First-principles data

Within PBE, YInN2 (P-4m2, tetragonal) is found to have a hole conductivity effective mass (directional harmonic mean) of 1.023 m_0, a Voigt–Reuss–Hill shear modulus of 34.48 GPa, a Young's modulus E in the Hill approximation of 93.86 GPa, a c11 of 185.8 GPa and a c12 of 60.01 GPa. BeGa2Se4 (P-42m) was studied in HSE06+D3, where its calculated E_g^dir equals 2.39 eV, its density ρ equals 5.19 g/cc and its E_hull (compound itself excluded from the hull) equals 5 meV/atom. CdZn4Se5 (I-4m2) was studied in r2SCAN, where its E_form equals -0.82 eV/atom. Sr2Mg15Al2 (R-3m, rhombohedral) was studied in r2SCAN, where its E_form equals -0.04 eV/atom. CaMgPd6 (P4/mmm) was studied in r2SCAN, where its density ρ equals 9.04 g/cc, its E_hull (compound itself excluded from the hull) equals 34 meV/atom, its atomization energy per atom equals 4.04 eV/atom and its total density of states (TDOS) at E_F equals 0.84 per eV per atom. InAs–GaAs alloy (47% GaAs) doped with Mg to 10^16.1 cm⁻³, grown at 750 °C, anion share 0.2 and a hydrogen partial pressure of 10^−1 bar, with a post-growth anneal at 400 °C was studied in VASP (PBEsol) (remark: in holes, at the solubility limit), where its log₁₀ of the upper limit on doping in cm⁻³ equals 19.62. Within PBEsol, ZrSiC2 (P3m1) is found to have a lowest zone-center optical phonon frequency (negative if imaginary) of 167.7 cm-1, a mean κ_lat (T = 300 K) of 35.63 W/(m·K), a lattice thermal conductivity perpendicular to the c axis at room temperature of 42.94 W/(m·K), a κ_ph ∥ c at room temperature of 20.99 W/(m·K) and an average κ_L at room temperature (isotopically pure) of 37.60 W/(m·K). CsLaAu4 (P6/mmm) was studied in r2SCAN, where its E_form equals -0.65 eV/atom. Within HSE06, lutetium oxide fluoride (LuOF) (P4/nmm, tetragonal) is found to have a calculated E_g^dir of 6.37 eV. Within r2SCAN, beryllium monoxide (BeO) (Pbca, orthorhombic) is found to have a net spin moment of 0.00 Bohr magnetons per atom. barium disulfate (BaS2O7) (P2/c, monoclinic) was studied in HSE06, where its calculated electronic band gap equals 7.21 eV. Within r2SCAN, Sc2Ni12P7 (P-6, hexagonal) is found to have a solar-weighted absorptance of a planar surface of 46 %, a −ε′/ε″ (633 nm) of 0.00, a reflectance at 633 nm of 48 %, a light transmittance τ_v of a layer of thickness 10 nm under daylight illumination of 31 %, a polarization-dependent reflectance difference (633 nm) of 8 points and an E_p,mid/E_p,max of the three principal plasma energies of 0.45. dilithium tetrafluoroberyllate (Li2BeF4) (Cmcm, orthorhombic) was studied in HSE06, where its calculated electronic band gap equals 10.64 eV. Within r2SCAN, CdCS3 (R-3c, rhombohedral) is found to have a hole conductivity effective mass (directional harmonic mean) of 0.941 m_0. LuCuSeS (P21/m, monoclinic) was studied in r²SCAN+D4, where its electron density-of-states effective mass equals 1.84 m_0, its minimum energy separation to the next conduction band for states near the CBM equals 0.15 eV, its m*_e along the lightest axis equals 0.28 m_0, its heaviest principal electron mass equals 5.27 m_0, its splitting between the lowest and next conduction bands at the conduction band minimum equals 0.32 eV and its DOS effective mass m_d* for holes equals 0.89 m_0. Within PBEsol, Ga2AlNAs2 (I-4m2, tetragonal) ((001) plane strained biaxially by -1%) is found to have a lowest zone-center optical phonon frequency (negative if imaginary) of 68.67 cm-1.